When HfRh4 in I4/m, no. 87 is calculated with r²SCAN, the calculated band gap with SOC is 0.00 eV.